Calculated properties

Formula & Symmetry & Method & min. optical phonon freq. at Γ (imag. as negative) [cm^-1] & Average linear CTE at room temperature [ppm/K] & Grüneisen parameter at room temperature & Cp at room temperature [J/(mol K)] & Entropy S at T = 298.15 K [J/(mol K)] \\
\hline
rhombohedral CuBa2O2I & R-3m, No. 166 & PET-OMAD-S (machine-learned potential) & 39.28 & 13.54 & 1.180 & 137.34 & 227.34 \\